Calculated properties

Task: estimate the r2SCAN+U result for CuTl2F8 (space group C2/m).
Answer: calculated smallest valence-to-conduction band separation at the same k-point 1.81 eV and calculated Eg (with SOC) 1.37 eV

Task: estimate the HSE06 hybrid DFT result for GaAlN2 (space group Pna21).
Answer: calculated smallest valence-to-conduction band separation at the same k-point 4.44 eV

Task: estimate the HSE06 hybrid DFT result for BaMg2P2O8 (space group P-3).
Answer: calculated smallest valence-to-conduction band separation at the same k-point 6.63 eV

Task: estimate the HSE06 hybrid DFT result for IrTiO4 (space group Pc).
Answer: calculated smallest valence-to-conduction band separation at the same k-point 1.13 eV

Q: What does GW (G0W0@r2SCAN) give for antifluorite Na2S (space group Fm-3m)?
A: The calculated smallest valence-to-conduction band separation at the same k-point is 4.73 eV, the quasiparticle residue at the top of the valence band is 0.77 and the Z factor at the conduction band edge is 0.83.

Measurements on BiFeO3 (R3c) find a density of 8.4 g/cm³.
Task: estimate the HSE06 hybrid DFT result for BiFeO3 (space group Pcca).
Answer: calculated smallest valence-to-conduction band separation at the same k-point 3.41 eV, ρ 7.20 g cm⁻³ and energy above the convex hull of competing phases 4 meV atom⁻¹

As measured, BaAg2SiSe4 (I-42m) has a band gap of 1.83 eV (tetragonal) and a density of 5.631 g/cm³ (tetragonal, calculated from X-ray cell).
Task: estimate the HSE06 hybrid DFT result for BaAg2SiSe4 (space group I-42m).
Answer: calculated smallest valence-to-conduction band separation at the same k-point 1.96 eV, calculated Eg (with SOC) 1.24 eV, ρ 5.46 g cm⁻³ and energy above the convex hull of competing phases -22 meV atom⁻¹

Q: What does r2SCAN+rVV10 give for C8H6ClN3O2S4 (space group P-1)?
A: The calculated smallest valence-to-conduction band separation at the same k-point is 1.61 eV.

Q: What does HSE06 hybrid DFT give for Gd3CdAlS7 (space group P63)?
A: The calculated smallest valence-to-conduction band separation at the same k-point is 3.31 eV.

Task: estimate the r2SCANh result for Co2Ca3O7 (space group Cmc21).
Answer: calculated smallest valence-to-conduction band separation at the same k-point 1.65 eV, ρ 4.53 g cm⁻³ and energy above the convex hull of competing phases 64 meV atom⁻¹

Task: estimate the HSE06 hybrid DFT result for SnBa3P3 (space group P21/c).
Answer: calculated smallest valence-to-conduction band separation at the same k-point 1.39 eV, calculated Eg (with SOC) 1.38 eV and calculated direct band gap with SOC 1.39 eV

Q: What does HSE06 hybrid DFT give for YOBr (space group R-3m)?
A: The calculated smallest valence-to-conduction band separation at the same k-point is 5.39 eV, the calculated Eg (with SOC) is 4.72 eV and the calculated direct band gap with SOC is 5.21 eV.

Task: estimate the r2SCAN+rVV10 result for CeS2Br2 (space group C2/m).
Answer: calculated smallest valence-to-conduction band separation at the same k-point 0.75 eV

Q: What does r2SCAN meta-GGA give for RhPdLa2O6 (space group C2/m)?
A: The calculated smallest valence-to-conduction band separation at the same k-point is 0.56 eV.

Q: What does HSE06 hybrid DFT give for CuMg4V2O10 (space group P1)?
A: The calculated smallest valence-to-conduction band separation at the same k-point is 2.92 eV, the ρ is 3.80 g cm⁻³ and the energy above the convex hull of competing phases is 63 meV atom⁻¹.

Task: estimate the HSE06+D3 result for NbTbBa2O6 (space group I4/m) (remark: 4f levels left out).
Answer: calculated smallest valence-to-conduction band separation at the same k-point 4.74 eV